First-principles data

At the r2SCAN+rVV10 level, STeTi in P-3m1, #164 shows a volume of the conventional unit cell of 142.6 Å³ and a number of formula units Z of 2.
According to rigid-ion Morse (force field), low quartz (silicon dioxide) has a conventional cell volume of 114.1 Å³ and a number of formula units Z of 3.
At the r2SCAN+rVV10 level, AgAuSe in Cmcm, #63 shows a cell volume V (Z = 4) of 272.8 Å³.
At the DFT-r2SCAN level, B2LaRu2 in I4/mmm, #139 shows a cell volume (10 atoms) of 160.7 Å³.
According to HSEsol, CoPtRuV in P-1, #2 has a unit cell volume of 49.52 Å³ and a number of atoms in the cell of 4.
According to DFT-r2SCAN, HfNi4 in I4/m, #87 has a unit cell volume (Z = 2) of 122.8 Å³ and a volume per atom of 12.28 Å³.
According to LDA+U, AsBi2H3Sr3Zn3 in R3, #146 has a volume of the conventional unit cell (hexagonal axes, 36 atoms) of 704.2 Å³ and a volume per atom of 19.56 Å³.
At the DFT-HSE06 level, AcGeHMg in P-6m2, #187 shows a cell volume V (Z = 1) of 81.36 Å³.